Compound; Space group; Functional; Energy separation between the two highest valence bands [eV]
defect stannite Ga2ZnSe4; I-42m; r2SCAN; 0.00
ThCsS2F; P21/m; r2SCAN+rVV10; 0.03
Sr2As6O11; P1; r2SCAN; 0.28
WCl6; P-3m1; r2SCAN+rVV10; 0.00